Calculated properties

| Crystal | Symmetry | Method | Result |
|---|---|---|---|
| MnRhTeO6 | P-31c | r2SCAN+U | field gradient Vzz (Mn) -0.10 ×10²¹ V/m²; quadrupole coupling size (Mn) 0.824 MHz; highest NQR line (Mn) 0.245 MHz; field gradient Vzz (Rh) -4.53 ×10²¹ V/m²; field gradient's asymmetry (Rh) 0.00 |
| Cs2BeTiTe4 | Fddd, #70 | r2SCAN+rVV10 | field gradient Vzz (Cs) 3.30 ×10²¹ V/m²; field gradient's asymmetry (Cs) 0.66; quadrupole coupling size (Cs) 0.274 MHz; highest NQR line (Cs) 0.056 MHz; field gradient Vzz (Be) -0.041 ×10²¹ V/m²; field gradient's asymmetry (Be) 0.47 |
| CaIrPtGa2 | P4/nmm, #129 | r2SCAN meta-GGA | field gradient Vzz (Ca) 1.81 ×10²¹ V/m²; field gradient's asymmetry (Ca) 0.00; quadrupole coupling size (Ca) 1.79 MHz; highest NQR line (Ca) 0.383 MHz |
| CeAl2AmO6 | Imm2, #44 | r2SCAN+U | field gradient Vzz (Al) -0.29 ×10²¹ V/m²; field gradient's asymmetry (Al) 0.68; quadrupole coupling size (Al) 1.02 MHz; highest NQR line (Al) 0.284 MHz |